Computed values

PtAg₂ (space group P-3m1) | r2SCAN meta-GGA | E_form -0.06 eV/atom
manganese mononitride (space group C2/m) | r2SCAN meta-GGA | E_form -0.56 eV/atom
rutile-type osmium dioxide | r2SCAN meta-GGA | E_form -1.05 eV/atom; vs measured: formation enthalpy = -70.4 kcal/mol (298 K)
LaMnRuGe₂ (space group I-4m2) | r2SCAN meta-GGA | E_form -0.68 eV/atom
TaWIrRh5 (space group Amm2) | DFT (PBEsol) | E_form -0.48 eV/atom
Ga₂V₃S₆ (space group P-3), spin-paired calculation | r2SCAN+rVV10 | E_form -0.72 eV/atom
BaAg3In4 (space group P4/mmm) | r2SCAN meta-GGA | E_form -0.26 eV/atom
Y₆Sn₂SbTe₃ (space group C2/m) | r2SCAN+rVV10 | E_form -1.39 eV/atom
barium disulfide (space group I4/mcm) | r2SCAN+rVV10 | E_form -1.67 eV/atom
Al₇As₂Sb₅ (space group R3m) | DFT-LDA (remark: doubtful: it includes the strain energy of another functional's geometry) | E_form -0.25 eV/atom
AcAgCl₄ (space group C2/m) | r2SCAN+rVV10 | E_form -2.11 eV/atom
Ni₃Mn₂GeO₈ (space group R3m) | r2SCAN+U | E_form -1.64 eV/atom